First-principles data

Nb2Al3 [#43] was studied in DFT-r2SCAN, where its total magnetic moment equals 0.00 μB/formula unit. Within DFT-r2SCAN, AmSb5O12 [#166] is found to have a total magnetic moment of 6.00 μB/formula unit. Rb2Hf4Zr2C3O6 [P21/c] was studied in DFT-r2SCAN, where its total magnetic moment equals 0.00 μB/formula unit. TaVB2 [Amm2] was studied in DFT-r2SCAN, where its total magnetic moment equals 0.00 μB/formula unit. Within DFT-r2SCAN, V4MoFe3 [#47] is found to have a total magnetic moment of 2.28 μB/formula unit. Within r2SCAN+rVV10, Th2COTe [#156] is found to have a total magnetic moment of 0.00 μB/formula unit. Within DFT-r2SCAN, BaMg6Si2As2 [#139] is found to have a total magnetic moment of 0.00 μB/formula unit. Within DFT-HSE06, Na5Cu7O6 [#71] is found to have a total magnetic moment of 0.00 μB/formula unit. Ti4TaC4 [#12] was studied in DFT-r2SCAN, where its total magnetic moment equals 0.00 μB/formula unit. Within SOGGA, Fe2HfF8 [#121] (remark: other calculations of this phase find no net moment) is found to have a total magnetic moment of 8.00 μB/formula unit. Tl2PbCuF6 [#2] was studied in r2SCAN+U, where its total magnetic moment equals 0.00 μB/formula unit. Within DFT-r2SCAN, LaNb7O12 [#14] is found to have a total magnetic moment of 0.00 μB/formula unit.